ScZrZn3 in Cmcm was studied in r2SCAN, where its Bader volume averaged over Sc sites equals 13.0 Å3, its Bader volume averaged over Zr sites equals 16.1 Å3 and its Bader volume averaged over Zn sites equals 20.0 Å3.
HoHS in P-6m2 was studied in r2SCAN, where its Bader volume averaged over Ho sites equals 14.1 Å3, its Bader volume averaged over H sites equals 6.8 Å3 and its Bader volume averaged over S sites equals 23.5 Å3.
Within r2SCAN, YSn3S6 in P2_1/m is found to have a Bader volume averaged over Y sites of 14.5 Å3, a Bader volume averaged over Sn sites of 19.3 Å3 and a Bader volume averaged over S sites of 28.0 Å3.
Cr5Ir6Al in Immm was studied in r2SCAN, where its Bader volume averaged over Cr sites equals 9.4 Å3, its Bader volume averaged over Ir sites equals 18.7 Å3 and its Bader volume averaged over Al sites equals 4.2 Å3.
Within r2SCAN+rVV10, RbNa3Ca4Br12 in Im-3 is found to have a Bader volume averaged over Rb sites of 30.3 Å3, a Bader volume averaged over Na sites of 11.1 Å3, a Bader volume averaged over Ca sites of 13.5 Å3 and a Bader volume averaged over Br sites of 42.5 Å3.
Within r2SCAN, Y3GaSi3 in Imm2 is found to have a Bader volume averaged over Y sites of 16.7 Å3, a Bader volume averaged over Ga sites of 21.1 Å3 and a Bader volume averaged over Si sites of 25.2 Å3.
Within r2SCAN, CaZn2Ga3 in Immm is found to have a Bader volume averaged over Ca sites of 13.6 Å3, a Bader volume averaged over Zn sites of 18.0 Å3 and a Bader volume averaged over Ga sites of 20.8 Å3.
C20H18N2O8 in P-1 was studied in r2SCAN+rVV10, where its Bader volume averaged over C sites equals 9.4 Å3, its Bader volume averaged over H sites equals 4.9 Å3, its Bader volume averaged over O sites equals 16.7 Å3 and its Bader volume averaged over N sites equals 12.7 Å3.
Within r2SCAN, Mn2Pd6Ag in C2/m is found to have a Bader volume averaged over Mn sites of 11.2 Å3, a Bader volume averaged over Pd sites of 16.4 Å3 and a Bader volume averaged over Ag sites of 15.8 Å3.
Within r2SCAN, Ti2FeSb in P2_1/m is found to have a Bader volume averaged over Ti sites of 11.8 Å3, a Bader volume averaged over Fe sites of 16.5 Å3 and a Bader volume averaged over Sb sites of 26.1 Å3.
Within r2SCAN+U, NaPu4O12 in P-1 is found to have a Bader volume averaged over Na sites of 8.4 Å3, a Bader volume averaged over Pu sites of 15.3 Å3 and a Bader volume averaged over O sites of 16.5 Å3.
Mg8Pt in I4/mmm was studied in r2SCAN, where its Bader volume averaged over Mg sites equals 13.5 Å3 and its Bader volume averaged over Pt sites equals 63.2 Å3.
Within r2SCAN, Bi4Ir2O11 in P-1 is found to have a Bader volume averaged over Bi sites of 18.2 Å3, a Bader volume averaged over Ir sites of 11.9 Å3 and a Bader volume averaged over O sites of 12.7 Å3.
Within r2SCAN, Sc2MgPt in P4/mmm is found to have a Bader volume averaged over Sc sites of 13.1 Å3, a Bader volume averaged over Mg sites of 20.2 Å3 and a Bader volume averaged over Pt sites of 32.9 Å3.
Within r2SCAN, CaB12 in Fm-3m is found to have a Bader volume averaged over Ca sites of 10.7 Å3 and a Bader volume averaged over B sites of 7.9 Å3.
MgPd2Zn2 in C2/m was studied in r2SCAN, where its Bader volume averaged over Mg sites equals 5.3 Å3, its Bader volume averaged over Pd sites equals 20.2 Å3 and its Bader volume averaged over Zn sites equals 14.0 Å3.
Y2MgGa in P4/mmm was studied in r2SCAN, where its Bader volume averaged over Y sites equals 19.9 Å3, its Bader volume averaged over Mg sites equals 26.7 Å3 and its Bader volume averaged over Ga sites equals 33.2 Å3.
Within r2SCAN+rVV10, Cs6AuI2Br3 in C2/m is found to have a Bader volume averaged over Cs sites of 41.4 Å3, a Bader volume averaged over Au sites of 54.2 Å3, a Bader volume averaged over I sites of 62.1 Å3 and a Bader volume averaged over Br sites of 49.1 Å3.
C28H29NO5 in P1 was studied in r2SCAN+rVV10, where its Bader volume averaged over C sites equals 9.3 Å3, its Bader volume averaged over H sites equals 6.5 Å3, its Bader volume averaged over O sites equals 14.8 Å3 and its Bader volume averaged over N sites equals 10.5 Å3.
Co2ScSnO6 in R3 was studied in r2SCAN+U, where its Bader volume averaged over Co sites equals 8.4 Å3, its Bader volume averaged over Sc sites equals 8.5 Å3, its Bader volume averaged over Sn sites equals 9.9 Å3 and its Bader volume averaged over O sites equals 12.0 Å3.
Rb3LiCe2Se6 in C2/m was studied in r2SCAN+rVV10, where its Bader volume averaged over Rb sites equals 28.5 Å3, its Bader volume averaged over Li sites equals 4.5 Å3, its Bader volume averaged over Ce sites equals 19.7 Å3 and its Bader volume averaged over Se sites equals 39.8 Å3.
CaYAgTe2Se in Cmcm was studied in r2SCAN+rVV10, where its Bader volume averaged over Ag sites equals 21.1 Å3, its Bader volume averaged over Ca sites equals 15.2 Å3, its Bader volume averaged over Y sites equals 15.8 Å3, its Bader volume averaged over Te sites equals 40.3 Å3 and its Bader volume averaged over Se sites equals 30.7 Å3.
Within r2SCAN+U, Ni2CoFe3(PO4)6 in R3 is found to have a Bader volume averaged over Ni sites of 10.1 Å3, a Bader volume averaged over Co sites of 7.5 Å3, a Bader volume averaged over Fe sites of 7.3 Å3, a Bader volume averaged over P sites of 2.8 Å3 and a Bader volume averaged over O sites of 14.9 Å3.
Within r2SCAN+U, LiMnGe2O6 in C2/c is found to have a Bader volume averaged over Li sites of 3.5 Å3, a Bader volume averaged over Mn sites of 8.0 Å3, a Bader volume averaged over Ge sites of 7.5 Å3 and a Bader volume averaged over O sites of 14.4 Å3.
Within r2SCAN, C15 MgZn2 in Fd-3m is found to have a Bader volume averaged over Mg sites of 6.6 Å3 and a Bader volume averaged over Zn sites of 20.8 Å3.
Within r2SCAN, Li2PtGa2 in R-3m is found to have a Bader volume averaged over Li sites of 3.4 Å3, a Bader volume averaged over Pt sites of 27.6 Å3 and a Bader volume averaged over Ga sites of 18.0 Å3.
SrNi2SnSb in P4/nmm was studied in r2SCAN, where its Bader volume averaged over Sr sites equals 18.3 Å3, its Bader volume averaged over Ni sites equals 16.7 Å3, its Bader volume averaged over Sn sites equals 23.7 Å3 and its Bader volume averaged over Sb sites equals 26.9 Å3.
lutetium carbodiimide (Lu2(CN2)3) in R32 was studied in r2SCAN, where its Bader volume averaged over Lu sites equals 13.4 Å3, its Bader volume averaged over C sites equals 6.6 Å3 and its Bader volume averaged over N sites equals 18.4 Å3.
barium manganese arsenide (BaMn2As2) in I4/mmm was studied in r2SCAN, where its Bader volume averaged over Ba sites equals 27.6 Å3, its Bader volume averaged over Mn sites equals 14.1 Å3 and its Bader volume averaged over As sites equals 30.5 Å3.
Within r2SCAN, RhAl8 in I4/mmm is found to have a Bader volume averaged over Rh sites of 27.4 Å3 and a Bader volume averaged over Al sites of 13.8 Å3.
Y2CoIrAl in Imm2 was studied in r2SCAN, where its Bader volume averaged over Y sites equals 15.7 Å3, its Bader volume averaged over Co sites equals 21.3 Å3, its Bader volume averaged over Ir sites equals 30.8 Å3 and its Bader volume averaged over Al sites equals 14.4 Å3.
RhGa2Al in Cmcm was studied in r2SCAN, where its Bader volume averaged over Rh sites equals 21.9 Å3, its Bader volume averaged over Ga sites equals 14.9 Å3 and its Bader volume averaged over Al sites equals 8.7 Å3.